Calculated properties

CsNa(BH4)2 in R-3m, rhombohedral / DFT-r2SCAN / VB1–VB2 splitting: 0.01 eV
non-crystalline (SiO2)0.87(GeO2)0.13 / r2SCAN+rVV10 (remark: a learned potential made the glass; the cells have voids) / Born effective charge averaged over Ge atoms: 3.14 e / Born effective charge averaged over O atoms: -1.61 e / Born effective charge averaged over Si atoms: 3.24 e
Co3Ga2Al2 in R-3m, rhombohedral / DFT-r2SCAN / calculated electronic band gap: 0.00 eV
Sr3GeO5 in P4/ncc, tetragonal, Sr self-interstitial, in the growth environment that most promotes this defect / r2SCAN with HSE06 band edges (remark: further charges may be stable) / ΔHf (EF = E_VBM + Eg/2): 4.03 eV
PtSe2O5 in C2/c, monoclinic, T/K = 300 / r2SCAN+rVV10 / cutoff frequency for 50% of the phonon heat transport in 100 nm grains: 46 cm⁻¹ / cutoff frequency for 90% of the phonon heat transport in 100 nm grains: 186 cm⁻¹
ordered Mg0.5Hg0.5S in C2/c, monoclinic / DFT-HSE06 (remark: doubtful: it includes the strain energy of another functional's geometry) / formation energy: -0.83 eV/atom
Ba2InGaSe5 in Cmc21, orthorhombic, T/K = 300 / r2SCAN+rVV10 / lattice thermal conductivity along the a axis: 1.4 W/m·K / κL,b: 0.49 W/m·K / LTC along the c-axis: 0.72 W/m·K
La4CoO8 in C2/c, monoclinic / r2SCAN+U shifted to the HSE06 gap / long-wavelength refractive index: 2.24 / high-frequency relative permittivity: 5.01 / refractive index at a wavelength of 589 nm: 2.35 / long-wavelength Δn: 0.066 / Δn at 589 nm: 0.084 / optical absorption edge at 1 μm⁻¹ (direct transitions only): 2.91 eV
Ba6IrCu in R-3, rhombohedral / DFT-r2SCAN / modulus of elasticity in shear: 6.6 GPa / Young's modulus E: 16.8 GPa / Poisson's ratio (μ): 0.27 / D_calc: 4.45 g/cm^3 / bulk modulus: 11.9 GPa / universal anisotropy: 0.84
rock-salt MgSe in Fm-3m, N on Se's site / r2SCAN with HSE06 band edges (remark: further charges may be stable) / E(−1/0) - E_VBM: 0.51 eV / E_CBM - E(−1/0): 2.14 eV
CsNdHgTe3 in Cmcm, (010) surface / r2SCAN+rVV10 / surface energy σ: 0.28 J/m2
Pb4SnSTe4 in R-3m, rhombohedral, -1% biaxial strain parallel to (10-10) / DFT-HSE06 / lowest q = 0 optical phonon frequency ν_opt (minus sign if imaginary): -25.04 cm⁻¹
PaHICl in R3m / r2SCAN+rVV10 / mean net atomic charge of Pa from Bader analysis: 1.92 e / mean net atomic charge of H from Bader analysis: -0.62 e / mean net atomic charge of I from Bader analysis: -0.56 e / mean net atomic charge of Cl from Bader analysis: -0.73 e
hexagonal MoS2(0001) with a GdGaO3(110) overlayer / r2SCAN+rVV10 / interfacial work of separation: 0.383 J/m2 / shortest interfacial contact distance: 2.89 Å / interface dipole potential: 0.0523 eV
PtPdTe2Se2 in Pc, I substituting for Te (next to 1 Pd, 2 Pt and 1 Se), 1 in 8 / DFT-HSE06 (remark: doubtful: it includes the strain energy of another functional's geometry) / ΔE_sub: 0.62 eV
WNi3 in Pm-3m, cubic / DFT-r2SCAN / mean density of states in a window of roughly ±0.2 eV centred on EF: 1.101 states/eV per atom / mean Fermi speed: 1.941 10⁵ m/s / spin polarisation in the vicinity of the Fermi level: 77.29 % / maximum site-projected spin moment: 0.732 Bohr magnetons